First-principles data

compound; symmetry; theory; result
MnIn; P4/mmm, #123; r2SCAN; "unit cell volume 36.95 Å³; number of atoms in the cell 2"
Cd5PbSe4Te2; P3m1, #156; r²SCAN-L; "unit cell volume (Z = 1) 395.1 Å³; volume per atom 32.92 Å³"
ordered CuI0.5Cl0.5; I-42d, #122; r²SCAN+rVV10; "unit cell volume 361.3 Å³; number of atoms in the cell 16"
MgZnSSe; P4/mmm, #123; PET-OMat-S (machine-learned potential); "unit cell volume 75.21 Å³; number of formula units Z 1; volume per atom 18.80 Å³"
Ga3InN4; Cm; PBE; "unit cell volume (16 atoms) 204.6 Å³; volume per atom 12.78 Å³"
Gd3FeAlS7; P63; r2SCAN; "unit cell volume 501.8 Å³; number of atoms in the cell 24"
Li2CN2; P4_2/mnm, #136; r2SCAN; "unit cell volume 106.9 Å³; number of atoms in the cell 10"
CsBr2; C2/m, #12; PBE0; unit cell volume (Z = 4) 583.9 Å³
Sc2Ge; P6_3/mmc, #194; vdW-DF-cx; unit cell volume (6 atoms) 115.6 Å³
CmPS3; P21/m; HSE06+D3; "unit cell volume 191.1 Å³; number of atoms in the cell 10"
AcRu3Si2; P6/mmm, #191; r2SCAN; "unit cell volume 102.8 Å³; number of atoms in the cell 6; volume per atom 17.13 Å³"
MgHf2Ni9; P4/mmm, #123; PET-OMat-S (machine-learned potential); unit cell volume (Z = 1) 150.7 Å³